Task: estimate the r2SCAN+rVV10 result for Vac_Sb^0 in tetragonal CuLaSb2 (P4/nmm) (2b lattice site, (x, y, z) = (0.75, 0.25, 0.5), Sb-rich chemical potential limit).
Answer: unrelaxed E_form 1.43 eV and change in net magnetisation 0.0 μB

Q: What does r²SCAN give for Vac_Rb^0 in monoclinic F6HoKRb2 (P2_1/c) (μ_Rb at the Rb-rich limit)?
A: The unrelaxed E_form is 7.57 eV.